{"formula": "C7H9N", "sg": "P43", "xc": "r²SCAN+rVV10", "energy above hull [meV/atom]": 129, "cohesive energy [eV/atom]": 4.76, "density [g/cm³]": 1.25}
{"formula": "MnSn3(PO4)4", "sg": "Pm", "xc": "r²SCAN+U", "energy above hull [meV/atom]": 100, "density [g/cm³]": 4.19, "formation energy with spin-orbit coupling [eV/atom]": -2.188}
{"formula": "CuSeO4", "sg": "P-1", "xc": "DFT (r2SCAN)", "energy above hull [meV/atom]": 21, "cohesive energy [eV/atom]": 3.64, "density [g/cm³]": 4.14}
{"formula": "RbAlW2O8", "sg": "P-3m1", "xc": "DFT (r2SCAN)", "energy above hull [meV/atom]": 14, "cohesive energy [eV/atom]": 6.14, "density [g/cm³]": 5.01, "formation energy with spin-orbit coupling [eV/atom]": -2.548}
{"formula": "Pr2Ta2O7Cl2", "sg": "C2/m", "xc": "DFT (r2SCAN)", "remark": "4f levels left out", "energy above hull [meV/atom]": 0.0, "density [g/cm³]": 7.08, "formation energy with spin-orbit coupling [eV/atom]": -3.250}
{"formula": "SrCaMgSbP", "sg": "Cmc2_1", "xc": "r²SCAN+rVV10", "energy above hull [meV/atom]": 15, "cohesive energy [eV/atom]": 3.65, "density [g/cm³]": 3.57, "formation energy with spin-orbit coupling [eV/atom]": -1.185}
{"formula": "KBaNbSe4", "sg": "P21/m", "xc": "r²SCAN+rVV10", "energy above hull [meV/atom]": 0.0, "cohesive energy [eV/atom]": 4.47, "density [g/cm³]": 4.28}
{"formula": "Li2Mn3F8", "sg": "P-1", "xc": "r²SCAN+U", "energy above hull [meV/atom]": 22, "density [g/cm³]": 3.62}